DFT results

formula	space group	case	theory	remark	result
Co4ZrTaSi4	Cmmm	-	hybrid DFT (HSE06)	-	formation energy -0.51 eV/atom
tetragonal Ag1 La1 O1 Se1	P4/nmm, tetragonal	-	DD-RSH-CAM+SOC	-	calculated VBM–CBM gap 2.47 eV
La4Au3In	Pmm2	-	DFT (r2SCAN)	-	saturation magnetisation μ_0M_s 0.018 T; DOS spin polarization at EF 6 %
cubic Cu1 Fe3 O12 Sr4	Im-3m, cubic	-	r2SCAN+U	metallic, and in good metals electrons carry most of the heat	bulk-to-shear modulus ratio 1.66; longitudinal wave velocity 6.86 km/s; shear-wave speed cs 3.97 km/s; mean sound velocity vm 4.40 km/s; TD 584 K; minimal lattice thermal conductivity (k_min) 1.6 W m-1 K-1
monoclinic Ca4 Ra1 Te5	C2/m, monoclinic	-	r2SCAN+rVV10	-	cell volume per atom 34.8 Å3/atom
BaLa2PtO5	P4/mbm	(100) surface, ending in La over 2 O, from the bulk band edges	hybrid DFT (HSE06)	-	CBM depth below vacuum 0.21 eV
orthorhombic Ca1 In1 Ir1 Zn1	Cmc2_1, orthorhombic	-	DFT (r2SCAN)	-	g(EF) 0.55 per eV per atom
amorphous TaO2.14N0.24 on a SiGe3 substrate	-	-	r2SCAN with hybrid band edges	a learned potential made the glass; this method failed its lab check	conduction band offset (insulator relative to the semiconductor) 0.939 eV; valence band offset (barrier for holes) 3.028 eV